Crystal & Symmetry & Functional & Result \\
\hline
half-Heusler ZrCoBi & - & r²SCAN & cell volume V 236.5 Å³; number of atoms in the cell 12 \\
Ni3In & Pm-3m & SevenNet-0 (machine-learned potential) & volume of the unit cell 52.08 Å³; number of formula units Z 1 \\
PdPtSb & P4/nmm & r²SCAN & unit-cell volume 109.3 Å³; number of atoms in the cell 6 \\
Cs4HfSnI12 & No. 166 & MACE-MPA-0 (machine-learned potential) & cell volume (hexagonal axes) 2635 Å³; number of formula units Z 3 \\
Rh3F4 & No. 146 & r²SCAN & unit cell volume (hexagonal axes) 1535 Å³; number of formula units Z 18 \\
TaVSi2P2 & No. 99 & PBEsol & volume of the unit cell (Z = 1) 83.37 Å³ \\
CoPd5HfGe4 & Amm2 & HSE06 & conventional cell volume (22 atoms) 336.0 Å³ \\
Ba4Pd4Li3CuZn4 & No. 160 & PBEsol & unit cell volume (hexagonal axes) 1109 Å³; number of formula units Z 3 \\
Ba4BiAsSb2O12 & No. 139 & PBEsol & cell volume V 589.1 Å³; number of atoms in the cell 40 \\
GaCCl6F & No. 2 & r2SCAN+rVV10 & unit cell volume 458.5 Å³; number of formula units Z 2 \\
Ba2Ga5Ge & No. 63 & r²SCAN & unit-cell volume 801.0 Å³; number of atoms in the cell 32; volume per atom 25.03 Å³ \\
Sr2AlNbO6 & No. 123 & LAK & cell volume (10 atoms) 124.4 Å³; volume per atom 12.44 Å³ \\